Within r2SCAN meta-GGA, Zr₃C₂Cl₂ (P3̄m1, trigonal) is found to have a unit cell volume (Z = 2) of 241.8 Å³.
Si2GeN4 (P21/m) was studied in DFT (PBEsol), where its cell volume V equals 155.1 Å³ and its number of atoms in the cell equals 14.
Sr₂Ta₂O₇ (C2/m, monoclinic) was studied in HSE06 hybrid DFT, where its cell volume V (22 atoms) equals 392.2 Å³ and its volume per atom equals 17.83 Å³.
TiMo (C2/m) was studied in r2SCAN meta-GGA, where its unit cell volume (Z = 6) equals 191.4 Å³.
FeCoGa (I4mm, tetragonal) was studied in r2SCAN meta-GGA (remark: doubtful), where its conventional cell volume equals 72.99 Å³ and its number of formula units Z equals 2.
Mg₇Cd₈GeSe₈S₈ (Cm, monoclinic) was studied in HSEsol, where its volume of the conventional unit cell (Z = 2) equals 1618 Å³.
Within r2SCAN meta-GGA, Au₃Ag₄Cu₂In₃ (P3m1, trigonal) is found to have a volume of the conventional unit cell of 214.7 Å³ and a number of atoms in the cell of 12.
P-Cu₂WS₄ was studied in rev-vdW-DF2, where its conventional cell volume equals 152.9 Å³, its number of formula units Z equals 1 and its volume per atom equals 21.84 Å³.
ZrSe₂ (P3̄m1, trigonal) was studied in GFN1-xTB (tight binding) (remark: doubtful: it relaxed to a cell whose proportions differ from the given one's by over 8%), where its volume of the unit cell equals 73.26 Å³, its number of formula units Z equals 1 and its volume per atom equals 24.42 Å³.
Cs₂PbTe₃ (Pnma, orthorhombic) was studied in r2SCAN+rVV10, where its volume of the unit cell equals 1029 Å³, its number of atoms in the cell equals 24 and its volume per atom equals 42.87 Å³.
rock salt YN was studied in HSEsol, where its volume of the unit cell equals 114.1 Å³ and its number of atoms in the cell equals 8.
Within HSE06 hybrid DFT, BaGa3Sn (I4mm) is found to have a conventional cell volume (Z = 2) of 251.0 Å³ and a volume per atom of 25.10 Å³.
La₃Ag₄Au₄ (Immm, orthorhombic) was studied in r2SCAN meta-GGA, where its unit cell volume equals 517.2 Å³ and its number of atoms in the cell equals 22.
Within r2SCAN meta-GGA, Pt5B2 (C2/c) is found to have a unit cell volume of 363.2 Å³ and a number of formula units Z of 4.
Al₂B₄N₃As₃ (Amm2, orthorhombic) was studied in BEEF-vdW, where its unit cell volume equals 375.2 Å³ and its number of formula units Z equals 2.
Te₂GeO₆ (P2₁/c, monoclinic) was studied in DFT (PBEsol), where its volume of the unit cell (Z = 2) equals 264.4 Å³.